Simulation summary

Q: What does r²SCAN+U+rVV10 give for Rb₂MnCl₆ [Fm3̄m, cubic]?
A: The vibrational Helmholtz free energy at 50 K is 28 meV atom⁻¹, the vibrational Helmholtz free energy at 100 K is 23 meV atom⁻¹, the vibrational Helmholtz free energy at 200 K is 0.0 meV atom⁻¹, the vibrational Helmholtz free energy at 298 K is -34 meV atom⁻¹, the vibrational Helmholtz free energy at 600 K is -181 meV atom⁻¹ and the vibrational Helmholtz free energy at 1000 K is -435 meV atom⁻¹.

Task: estimate the r²SCAN+rVV10 result for Sr2AuP [P21/m].
Answer: vibrational Helmholtz free energy at 50 K 21 meV atom⁻¹, vibrational Helmholtz free energy at 100 K 14 meV atom⁻¹, vibrational Helmholtz free energy at 200 K -13 meV atom⁻¹, vibrational Helmholtz free energy at 298 K -52 meV atom⁻¹, vibrational Helmholtz free energy at 600 K -215 meV atom⁻¹ and vibrational Helmholtz free energy at 1000 K -490 meV atom⁻¹